Within DFT-HSE06, Ag vacancy in BaAgAs [P63/mmc] is found to have a (0/−1) charge transition level above the VBM of 0.00 eV and a (0/−1) charge transition level below the CBM of 0.69 eV.

Cu on the In site (CuIn) in monoclinic In$_{2}$Cu$_{2}$Se$_{3}$S [C2] was studied in DFT-HSE06, where its (−1/−2) charge transition level above the VBM equals 0.71 eV and its (−1/−2) charge transition level below the CBM equals 0.17 eV.

Within r²SCAN with HSE06 band edges, a Si-on-Ga substitution (Si$_\text{Ga}$) in monoclinic GaVO$_{4}$ (gallium vanadate) [C2/m] (remark: further charges may be stable) is found to have a (+1/0) charge transition level above the VBM of 2.98 eV and a (+1/0) charge transition level below the CBM of 0.73 eV.

Within DD-RSH-CAM, an As-on-Se substitution (AsSe) in zinc-blende magnesium selenide [F$\bar{4}$3m] (remark: further charges may be stable) is found to have a (+3/+1) charge transition level above the VBM of 0.86 eV, a (+3/+1) charge transition level below the CBM of 3.76 eV, a (+1/0) charge transition level above the VBM of 1.46 eV, a (+1/0) charge transition level below the CBM of 3.16 eV, a (0/−1) charge transition level above the VBM of 2.29 eV and a (0/−1) charge transition level below the CBM of 2.33 eV.

Within DFT-HSE06, a Zr-on-Y substitution (ZrY) in double perovskite YBa$_{2}$SbO$_{6}$ [Fm$\bar{3}$m] is found to have a (+1/−1) charge transition level above the VBM of 4.47 eV and a (+1/−1) charge transition level below the CBM of 1.25 eV.

Within DFT-HSE06, a missing Se atom (VSe) in zinc-blende ZnSe [F$\bar{4}$3m] (remark: at or just beyond a band edge in HSE06) is found to have a (0/−2) charge transition level above the VBM of 2.42 eV and a (0/−2) charge transition level below the CBM of 0.00 eV.

Al on Mg's site in Ag2MgSnS4 [P-42m] was studied in DD-RSH-CAM (remark: further charges may be stable), where its (+1/−1) charge transition level above the VBM equals 2.11 eV and its (+1/−1) charge transition level below the CBM equals 0.04 eV.

Within DD-RSH-CAM, a La-on-Hg substitution (LaHg) in tetragonal Sn$_{2}$HgMgP$_{4}$ [I$\bar{4}$] is found to have a (+1/0) charge transition level above the VBM of 1.38 eV and a (+1/0) charge transition level below the CBM of 0.00 eV.

Within DFT-HSE06, a Ti-on-Si substitution (TiSi) in silicon-nitrogen glass (42.9 at.% Si and 57.1 at.% N) (averaged over sites) (remark: this method failed its lab check in oxides; a learned potential made the glass) is found to have a (0/−1) charge transition level above the VBM of 2.88 eV and a (0/−1) charge transition level below the CBM of 1.33 eV.

A Mg-on-Al substitution (MgAl) in orthorhombic AlAuSe$_{2}$ [Ibam] was studied in r²SCAN+rVV10 with HSE06 band edges, where its (0/−1) charge transition level above the VBM equals 0.07 eV and its (0/−1) charge transition level below the CBM equals 1.97 eV.

A N-on-S substitution (NS) in triclinic In$_{2}$ZnSe$_{2}$S$_{2}$ [P1] (site 1a: 0.35 0.37 0.25) was studied in DD-RSH-CAM, where its (0/−1) charge transition level above the VBM equals 1.66 eV and its (0/−1) charge transition level below the CBM equals 0.96 eV.

Within r²SCAN with HSE06 band edges, a missing O atom (VO) in Aurivillius-phase W$_{2}$Bi$_{2}$O$_{9}$ [Pbcn] (Wyckoff 8d, x = 0.25, y = 0.01, z = 0.41) (remark: further charges may be stable) is found to have a (+2/0) charge transition level above the VBM of 2.81 eV and a (+2/0) charge transition level below the CBM of 0.76 eV.

A missing Se atom (VSe) in monoclinic GaAgTeSe [Cc] was studied in r²SCAN+rVV10 with HSE06 band edges, where its (+2/0) charge transition level above the VBM equals 0.24 eV, its (+2/0) charge transition level below the CBM equals 1.05 eV, its (0/−1) charge transition level above the VBM equals 0.44 eV, its (0/−1) charge transition level below the CBM equals 0.85 eV, its (−1/−2) charge transition level above the VBM equals 1.10 eV and its (−1/−2) charge transition level below the CBM equals 0.19 eV.

Within DFT-HSE06, Ba on K's site in K4ZnAs2 [R-3m] (site 6c at 0 0 0.21) is found to have a (+1/0) charge transition level above the VBM of 1.37 eV and a (+1/0) charge transition level below the CBM of 0.06 eV.

Within DFT-HSE06, Sc on the Zn site (ScZn) in Sc$_{2}$ZnS$_{4}$ thiospinel is found to have a (+1/0) charge transition level above the VBM of 1.55 eV and a (+1/0) charge transition level below the CBM of 0.02 eV.

Within DD-RSH-CAM, S vacancy in Mg2SeS [P3m1] is found to have a (+2/0) charge transition level above the VBM of 2.90 eV, a (+2/0) charge transition level below the CBM of 1.93 eV, a (0/−1) charge transition level above the VBM of 4.63 eV and a (0/−1) charge transition level below the CBM of 0.20 eV.